Computed values

wurtzite AlN (P63mc) by DFT-PBEsol => cell volume V 42.14 Å³, number of formula units Z 2
Ti3WAl2C2 (P3m1) by DFT-r2SCAN => cell volume V (Z = 1) 108.4 Å³